First-principles data

Q: What does r²SCAN give for CuMgRh$_{14}$ in P4/mmm?
A: The resistivity times mean free path along worst axis is 10.8 ×10⁻¹⁶ Ω m² and the spin polarisation of current is 1 %.

Q: What does r²SCAN give for Co$_{4}$In$_{9}$Ti$_{11}$ in Cmmm?
A: The nearest neighbours (Ti–Co) is 2.51 Å, the nearest neighbours (Co–In) is 2.82 Å, the nearest neighbours (Ti–In) is 2.85 Å and the nearest neighbours (Ti–Ti) is 2.89 Å.